DFT results

InGaP₂(001) with a Cu₃Se₂ overlayer by r2SCAN → interfacial energy 0.25 J/m^2
3C-SiC(110) with a Gd₅Si₃ overlayer by r2SCAN → interfacial energy 1.80 J/m^2